Simulation summary

crystal & space group & functional & r2SCAN BTE mean free path Λ50 at 50% thermal conductivity accumulation at 300 K [nm] & τ_4ph⁻¹/τ_tot⁻¹ for heat-carrying modes (r2SCAN-BTE, T = 300 K) [%] & fraction of bulk lattice thermal conductivity retained at a grain size of 50 nm at 300 K (r2SCAN) [%] \\
\hline
VW6O12 & R-3 & DFT (r2SCAN) & 198.6 & 2.2 & 26 \\